Computed values

We ran r²SCAN on τ-boride AlB14Ni20 and found that its L* value is 77, its a* value is -2, its b* (CIELAB color) is 8 and its C*ab is 8. We ran r²SCAN on D03 CoFe3 and found that its B0 is 202 GPa. When (N2H6)Br2·2H2O (P2_1/c) is calculated with r2SCAN+rVV10, the energy above the convex hull is 87 meV/atom, the cohesive energy Ec is 3.26 eV/atom and the density is 2.34 g/cc. When TaW2MoP4 (P-6m2) is calculated with PET-OMat-S (machine-learned potential), the second-order elastic constant C44 is 179.4 GPa, the Poisson's ratio (Voigt–Reuss–Hill average) is 0.232, the longitudinal wave speed cL in a polycrystal is 6.138 km s⁻¹, the S-wave velocity of the polycrystalline material is 3.624 km s⁻¹ and the Debye temperature from elastic wave velocities is 485.9 K. We ran r²SCAN on P2Pd7Sb (I4/mmm) and found that its hyperbolic bandwidth is 0.00 eV and its average interband ε₂ between 800 and 2500 nm is 40. We ran r²SCAN on IrCo2PtSi4 (Pmmm) and found that its total magnetic moment per atom is 0.21 μB per atom. We ran r2SCAN+rVV10 on C14H12CuN4O4 (C2/c) and found that its Js is 0.034 T. We ran HSE06+D3 on an ultrathin sheet of In2Te5 (C2/m) (4-layer) and found that its E_vac − E_CBM is 3.88 eV.